Within PBEsol+DMFT, Pd<sub>2</sub>PtSc<sub>3</sub> (#123) is found to have a Sommerfeld coefficient γ of 8.460 mJ/(mol K²).

Au<sub>2</sub>GaPd<sub>5</sub> (#139) was studied in r²SCAN, where its E<sub>hull</sub> equals 16 meV atom⁻¹, its atomisation energy per atom equals 4.07 eV atom⁻¹, its electronic density of states at the Fermi level N(E<sub>F</sub>) equals 0.75 per eV per atom, its band value of the electronic specific heat coefficient equals 14.08 mJ/(mol K²), its mass per unit volume equals 13.42 g/cm³ and its formation energy E<sub>f</sub> calculated with spin–orbit coupling (SOC) equals -0.295 eV atom⁻¹.

Mg8IrSn2 (Immm) was studied in r²SCAN, where its E<sub>hull</sub> equals 52 meV atom⁻¹, its atomisation energy per atom equals 2.71 eV atom⁻¹, its electronic density of states at the Fermi level N(E<sub>F</sub>) equals 0.29 per eV per atom, its band value of the electronic specific heat coefficient equals 7.6 mJ/(mol K²), its mass per unit volume equals 4.46 g/cm³ and its formation energy E<sub>f</sub> calculated with spin–orbit coupling (SOC) equals -0.220 eV atom⁻¹.

Within r²SCAN, pyrochlore iridate Y<sub>2</sub>Ir<sub>2</sub>O<sub>7</sub> is found to have a heat capacity at constant volume (50 K) of 30 J/(mol K), a heat capacity at constant volume (100 K) of 85 J/(mol K), a heat capacity at constant volume (200 K) of 165 J/(mol K), a heat capacity at constant volume (298 K) of 209 J/(mol K), a heat capacity at constant volume (600 K) of 254 J/(mol K) and a heat capacity at constant volume (1000 K) of 267 J/(mol K).